Calculated properties

raspite (PbWO4) (P21/c) was studied in r2SCAN meta-GGA, where its specific heat cv at 298 K equals 0.255 J/(g K).

orthorhombic CaRhGa2 (Cmcm) was studied in r2SCAN meta-GGA, where its resistivity–mean free path product along the worst axis equals 21.7 ×10⁻¹⁶ Ω m².

Within r2SCAN meta-GGA, rhombohedral LaNiPdAl (R3m) is found to have a bare Drude plasma energy of 4.94 eV, a smallest eigenvalue of the unscreened plasma frequency tensor of 3.68 eV, a lowest plasmon energy ħω_pl of 11.96 eV, a localized surface plasmon resonance quality factor −ε1/ε2 at 633 nm of 0.25, a solar absorptance of an opaque sample of 38 % and a T_lum (film thickness 10 nm) of 29 %.

orthorhombic HfSnS3 (Pnma) (start: r²SCAN) was studied in G0W0@r2SCAN, where its minimum direct gap from r²SCAN-based G₀W₀ equals 1.70 eV and its Eg,dir − Eg (G0W0 on r2SCAN) equals 0.01 eV.